First-principles data

compound  space group  functional  result
Ba2CrTiSe6  P-3m1  r2SCAN+rVV10  max. phonon frequency 275 cm⁻¹
Tl2PdCl6  Fm-3m  r2SCAN+rVV10  max. phonon frequency 353 cm⁻¹; highest LO phonon frequency at Γ 351 cm⁻¹; average phonon wavenumber 148 cm⁻¹; Debye temperature θ_D from the average phonon frequency 284 K; largest frequency gap in the phonon band structure 92 cm⁻¹; energy of zero-point lattice vibrations 27.5 meV/atom